compound  space group  functional  hydrogenic donor binding energy [meV]  aB* of a hydrogen-like donor [Å]  ε_static (point-charge screening)
ScAgSr2O4  P4/mmm, tetragonal  LDA  44.8  6.4  27.3
Lu2O2Te  Amm2, orthorhombic  PBEsol  121.1  3.8  15.8
VCu12As3S16  R3c, rhombohedral  r2SCAN  31.4  17.7  12.9
NaSbSe2  Fd-3m  r²SCAN+rVV10  0.1  431.0  280.2